- AgTiTe3 (No. 11): r2SCAN+rVV10 imaginary part of the interband dielectric function at 3 eV 7.3, imaginary part of the interband dielectric function at 5 eV 5.6
- MgRhZn (Imma): r2SCAN imaginary part of the interband dielectric function at 3 eV 9.0, imaginary part of the interband dielectric function at 5 eV 5.7
- Sr2Pd4GaAs3 (No. 115): r2SCAN imaginary part of the interband dielectric function at 3 eV 4.4, imaginary part of the interband dielectric function at 5 eV 6.3
- Ba4IrAu (No. 140): r2SCAN imaginary part of the interband dielectric function at 3 eV 5.7, imaginary part of the interband dielectric function at 5 eV 7.2
- YIr5Si2 (Immm): r2SCAN imaginary part of the interband dielectric function at 3 eV 14, imaginary part of the interband dielectric function at 5 eV 8.1
- Sr3Mg2Al4 (C2/m): r2SCAN imaginary part of the interband dielectric function at 3 eV 11, imaginary part of the interband dielectric function at 5 eV 3.4
- Mn3NiRh4 (Pmmm): r2SCAN imaginary part of the interband dielectric function at 0.5 eV 102, imaginary part of the interband dielectric function at 0.75 eV 67, imaginary part of the interband dielectric function at 1 eV 51, imaginary part of the interband dielectric function at 1.25 eV 39, imaginary part of the interband dielectric function at 1.5 eV 32, imaginary part of the interband dielectric function at 2 eV 32
- ScZrFeNi (No. 99): r2SCAN imaginary part of the interband dielectric function at 3 eV 15, imaginary part of the interband dielectric function at 5 eV 11
- Ba2Ga7Si (P-4m2): r2SCAN imaginary part of the interband dielectric function at 0.5 eV 47, imaginary part of the interband dielectric function at 0.75 eV 27, imaginary part of the interband dielectric function at 1 eV 25, imaginary part of the interband dielectric function at 1.25 eV 27, imaginary part of the interband dielectric function at 1.5 eV 30, imaginary part of the interband dielectric function at 2 eV 26
- La4CoRu (No. 14): r2SCAN imaginary part of the interband dielectric function at 0.5 eV 31, imaginary part of the interband dielectric function at 0.75 eV 32, imaginary part of the interband dielectric function at 1 eV 35, imaginary part of the interband dielectric function at 1.25 eV 42, imaginary part of the interband dielectric function at 1.5 eV 33, imaginary part of the interband dielectric function at 2 eV 22
- Zr5Co2 (C2/c): r2SCAN imaginary part of the interband dielectric function at 0.5 eV 80, imaginary part of the interband dielectric function at 0.75 eV 54, imaginary part of the interband dielectric function at 1 eV 45, imaginary part of the interband dielectric function at 1.25 eV 38, imaginary part of the interband dielectric function at 1.5 eV 31, imaginary part of the interband dielectric function at 2 eV 25
- Sc5SiTe5 (No. 12): r2SCAN+rVV10 imaginary part of the interband dielectric function at 0.5 eV 3.0, imaginary part of the interband dielectric function at 0.75 eV 3.4, imaginary part of the interband dielectric function at 1 eV 4.9, imaginary part of the interband dielectric function at 1.25 eV 6.5, imaginary part of the interband dielectric function at 1.5 eV 9.4, imaginary part of the interband dielectric function at 2 eV 10
- Er2Mg3Ru (No. 123): r2SCAN imaginary part of the interband dielectric function at 0.5 eV 33, imaginary part of the interband dielectric function at 0.75 eV 27, imaginary part of the interband dielectric function at 1 eV 38, imaginary part of the interband dielectric function at 1.25 eV 36, imaginary part of the interband dielectric function at 1.5 eV 38, imaginary part of the interband dielectric function at 2 eV 21
- CaPt4Sn2 (P42/mnm): r2SCAN imaginary part of the interband dielectric function at 3 eV 11, imaginary part of the interband dielectric function at 5 eV 6.8
- BaCa2MgRh (P4/mmm): r2SCAN imaginary part of the interband dielectric function at 0.5 eV 27, imaginary part of the interband dielectric function at 0.75 eV 23, imaginary part of the interband dielectric function at 1 eV 18, imaginary part of the interband dielectric function at 1.25 eV 15, imaginary part of the interband dielectric function at 1.5 eV 13, imaginary part of the interband dielectric function at 2 eV 11
- BaAg2BiAs (No. 129): r2SCAN+rVV10 imaginary part of the interband dielectric function at 0.5 eV 20, imaginary part of the interband dielectric function at 0.75 eV 20, imaginary part of the interband dielectric function at 1 eV 10, imaginary part of the interband dielectric function at 1.25 eV 7.5, imaginary part of the interband dielectric function at 1.5 eV 5.1, imaginary part of the interband dielectric function at 2 eV 8.9